formula	symmetry	case	functional	remark	result	expt.
MnBe₃AlB	R3m, rhombohedral	-	r²SCAN	-	average volume per atom 9 Å³/atom	-
C₈H₁₂CdCl₂N₆O₆	P1̄, triclinic	-	r²SCAN+rVV10	-	bulk modulus B0 19 GPa	-
Ca₅V₃O₁₂	Pnma, orthorhombic	-	r²SCAN	-	average volume per atom 14 Å³/atom	-
PbCdMnCl₆	P3̄1c, trigonal	-	r²SCAN+U+rVV10	-	ΔEf -1.4 eV/atom	-
BaGeP2	I-42d	-	HSE	-	average volume per atom 26 Å³/atom	-
anatase HfO₂	-	non-spin-polarized	r²SCAN	-	mass density 8.32 g/cm^3; crystal binding energy relative to isolated atoms 7.78 eV/atom	HfO2 (monoclinic, P21/c): cohesive energy 7.81 eV per atom (atomization enthalpy at 298 K, thermochemical cycle); HfO2 (phase not stated): density 10.108 g/cm³ (X-ray diffraction)
Sc₄In₅	I4/mmm, tetragonal	-	r²SCAN	-	ΔEf -0.4 eV/atom	-
ZrTi2Nb4In	P4/mmm	-	r²SCAN	-	total magnetic moment per atom 0.0 Bohr magnetons per atom	-
ZrTiAs₂O	C2/m, monoclinic	-	SevenNet-0 (machine-learned potential)	-	average volume per atom 18 Å³/atom	-
Sc5RhPd2	Pbam	-	r²SCAN	-	ΔEf -0.7 eV/atom	-
Mn₆CoRu	P4/mmm, tetragonal	double counting: fixed, bands: r2scan, kelvin: 600	r²SCAN+DMFT at 600 K with a fixed double counting	-	magnetic-ion character at the poorer band edge in DMFT, set to 0 if gapless or if a wide band determines the gap 0.00 %; average long-lived magnetic moment of the Mn atoms from DMFT 3.00 μB	-
ordered Ba₀.₅Sr₀.₅SnSe₂	P2/m, monoclinic	Vac(Se), crystallographic site 2n, (x, y, z) = (0.26, 0.5, 0.26)	r²SCAN+rVV10 with HSE06 band edges	further charges may be stable; By its imaginary polar vibration the perfect crystal would distort at 0 K, and these numbers are for the undistorted form	(2+/0) level relative to the valence band maximum 0.99 eV; (2+/0) level's depth below the conduction band minimum 0.56 eV	-
LaAuSb	P3m1, trigonal	-	revTPSS	-	electronic density of states near the Fermi level (within about 0.2 eV) 0.570 states/eV per atom; average Fermi velocity 4.286 10⁵ m/s	-
β-YF₃	-	Sr(Y)	the study of a defect (r²SCAN, along one configuration coordinate)	-	full width at half height of the defect luminescence band at room temperature 0.79 eV; Huang–Rhys parameter S of the defect center 47.6	-
ordered Cd₀.₅Zn₁.₅Ni₂PdPtO₈	C2, monoclinic	-	r²SCAN+U	-	formation energy with respect to competing phases 4 meV/atom	-
La₄CdNiO₄	Cmmm, orthorhombic	-	GGA-PBEsol	-	electronic density of states near the Fermi level (within about 0.4 eV) 0.556 states/eV per atom; modulus of rigidity (Hill average) 16.16 GPa; aggregate Young's modulus Y (VRH) 44.48 GPa; maximum phonon frequency at Γ (simulation cell) 506.9 cm-1; Poisson's ratio (Voigt–Reuss–Hill average) 0.376; isotropic aggregate VP 3.604 km/s	-
NbMoAuAl₅	Pmm2, orthorhombic	-	AM05	-	electronic density of states near the Fermi level (within about 0.2 eV) 0.337 states/eV per atom	-
Sc₂Se₂S	Fddd, orthorhombic	-	r²SCAN	-	total magnetic moment per atom 0.0 Bohr magnetons per atom	-
Nd3Si2O8Cl	Pnma	at 300 K	r²SCAN	-	median mean free path of heat-carrying phonons 38 nm; κ-weighted median phonon speed 2.9 km/s; median relaxation time of heat-carrying phonons 11 ps	-
ZrNb₄Mo₅	P4/mmm, tetragonal	-	r²SCAN	-	bare plasma frequency ωpl 7.05 eV; root mean square (RMS) electron velocity on the Fermi surface 6.50 ×10⁵ m/s; interconnect figure of merit ρλ 7.05 ×10⁻¹⁶ Ω m²; minimum plasma energy ħω_p 6.08 eV; largest principal plasma frequency 7.50 eV; ρλ along the most favorable axis 6.25 ×10⁻¹⁶ Ω m²	-
PdSe₂	P2₁/c, monoclinic	-	r²SCAN+rVV10 shifted to the HSE06 gap	-	refractive index extrapolated to infinite wavelength 3.56; high-frequency relative permittivity 12.7; index of refraction at 589 nm 4.69; long-wavelength Δn 0.804; 589 nm birefringence 1.364; threshold energy for direct absorption of 1 per micrometer 1.47 eV	-
Pd₈SnAs₂	C2/m, monoclinic	-	r²SCAN	-	worst-axis ρ0λ 17.1 ×10⁻¹⁶ Ω m²	-
Ti₅Ir₄In	P4/mmm, tetragonal	-	r²SCAN	-	bare plasma frequency ωpl 3.54 eV; root mean square (RMS) electron velocity on the Fermi surface 3.71 ×10⁵ m/s; interconnect figure of merit ρλ 16.2 ×10⁻¹⁶ Ω m²; minimum plasma energy ħω_p 2.48 eV; largest principal plasma frequency 3.97 eV; ρλ along the most favorable axis 13.1 ×10⁻¹⁶ Ω m²	-
Ga3B3NAs5	P2	neutral As vacancy (site 1 of 3), 24-atom cell, from the pure elements	HSE	-	E_form 1.0 eV	-